With AM05, we obtain for Ta2WB6 [R-3m] a volume of the conventional unit cell (hexagonal axes) of 240.3 Å³ and a number of atoms in the cell of 27.